Computed values

Within r2SCAN, Y at infinite dilution in stannite Cu$_2$HgSnSe$_4$ (I-42m, no. 121) (remark: it replaces Sn) is found to have a solution energy at the solubility limit of 1.40 eV and a change in volume on solute incorporation of 7.0 Å³ per solute atom. Within r2SCAN, Ti at infinite dilution in Nb$_3$Si$_2$ (P4/mbm, no. 127) (remark: it replaces Nb) is found to have a solution energy at the solubility limit of -0.03 eV and a change in volume on solute incorporation of -1.6 Å³ per solute atom. A dilute Si solute in SrPdIn4 (Cmcm) was studied in r2SCAN (remark: it replaces In), where its solution energy at the solubility limit equals 0.39 eV and its change in volume on solute incorporation equals -8.8 Å³ per solute atom. Within r2SCAN, Ru at infinite dilution in A15 Cr$_3$Ge (remark: it replaces Cr) is found to have a solution energy at the solubility limit of 0.50 eV and a change in volume on solute incorporation of 7.2 Å³ per solute atom.